Q: What does rev-vdW-DF2 give for CdIBr (space group Pmmn)?
A: The volume of the unit cell is 220.7 Å³ and the number of formula units Z is 2.

Task: estimate the DFT-PBEsol result for ZnIn2Pt (space group P4/mmm).
Answer: volume of the unit cell 72.95 Å³, number of atoms in the cell 4 and volume per atom 18.24 Å³

Task: estimate the DFT-r2SCAN result for Zr2TaSiC4 (space group P3m1).
Answer: volume of the unit cell 114.4 Å³, number of formula units Z 1 and volume per atom 14.31 Å³

Q: What does DFT-r2SCAN give for ruthenium monoboride (RuB) (space group P-6m2)?
A: The volume of the unit cell (Z = 1) is 20.10 Å³.

Task: estimate the DFT-r2SCAN result for Gd3Ni2Pb (space group Pnma).
Answer: volume of the unit cell (24 atoms) 572.2 Å³

Q: What does r2SCAN+rVV10 give for AuYBaTe2Se (space group Cmcm)?
A: The volume of the unit cell (24 atoms) is 710.6 Å³ and the volume per atom is 29.61 Å³.

Task: estimate the optB86b-vdW result for Hg3BiO4I (space group R3).
Answer: volume of the unit cell (hexagonal axes) 712.0 Å³ and number of atoms in the cell 27

Task: estimate the DFT-HSE06 result for HgBe3S2Te2 (space group Cm).
Answer: volume of the unit cell (Z = 4) 707.9 Å³

Q: What does DFT-r2SCAN give for AuK3O2 (space group R-3c)?
A: The volume of the unit cell (hexagonal axes, Z = 6) is 788.0 Å³ and the volume per atom is 21.89 Å³.

Task: estimate the DFT-PBEsol result for AlZnCo2Rh2Ti2 (space group P-4m2).
Answer: volume of the unit cell (Z = 1) 102.6 Å³

Q: What does EAM (force field) give for Ni5Co2Fe (space group Pm)?
A: The volume of the unit cell is 88.26 Å³, the number of formula units Z is 1 and the volume per atom is 11.03 Å³.

Task: estimate the HSE12 result for LiTi2C (space group R3m).
Answer: volume of the unit cell (hexagonal axes) 179.9 Å³ and number of formula units Z 3

Task: estimate the rev-vdW-DF2 result for Cu2CaO3 (space group Pmmn).
Answer: volume of the unit cell 147.8 Å³ and number of atoms in the cell 12

Q: What does rVV10 give for Hf3SnS8 (space group P-3m1)?
A: The volume of the unit cell is 275.7 Å³ and the number of atoms in the cell is 12.

Task: estimate the PBE+U result for Zn2CoSb2O8 (space group C2/c).
Answer: volume of the unit cell 608.4 Å³ and number of atoms in the cell 52

Q: What does DFT-PBEsol give for CoTiGe (space group P6_3mc)?
A: The volume of the unit cell (Z = 2) is 81.27 Å³.

Task: estimate the DFT-PBE result for alpha-moly disilicide (space group I4/mmm).
Answer: volume of the unit cell (6 atoms) 81.38 Å³

Task: estimate the EAM (force field) result for MoPt2 (space group Immm).
Answer: volume of the unit cell (6 atoms) 92.40 Å³ and volume per atom 15.40 Å³

Q: What does DFT-r2SCAN give for RuAg24Sb7O32 (space group P1)?
A: The volume of the unit cell (Z = 1) is 887.0 Å³.

Q: What does HSE06+D3(BJ) give for C16H22Br6F2As2Sn (space group P-1)?
A: The volume of the unit cell (Z = 1) is 661.8 Å³ and the volume per atom is 13.51 Å³.

Task: estimate the DFT-r2SCAN result for Cd4Pd2Ni (space group I4/mmm).
Answer: volume of the unit cell (14 atoms) 238.4 Å³ and volume per atom 17.03 Å³

Task: estimate the TM result for AlGa3AsSb2P (space group Pm) (remark: doubtful: the cell isn't fully relaxed).
Answer: volume of the unit cell (8 atoms) 196.4 Å³ and volume per atom 24.56 Å³

Task: estimate the DFT-r2SCAN result for MnSi2 (space group I4/mcm).
Answer: volume of the unit cell (Z = 4) 147.1 Å³

Task: estimate the DFT-r2SCAN result for La6Cu5GaAl18 (space group P4mm).
Answer: volume of the unit cell 592.5 Å³ and number of atoms in the cell 30